crystal; symmetry; theory; result
Cu2BeO4; I4_1/amd, no. 141; r2SCAN+U; "volume of the unit cell 264.0 Å³; number of atoms in the cell 28; volume per atom 9.430 Å³"
Sr2NiIrO6; C2/m, no. 12; r2SCAN+U; volume of the unit cell (Z = 2) 243.4 Å³